Computed values

r2SCAN+rVV10 predicts that a (001)-oriented surface of CuAlCOCl4 (space group P-1) (terminated by 2 Cl over CuAlCO) has an outward displacement of the outermost Cl atoms relative to the slab centre of 0.01 angstrom.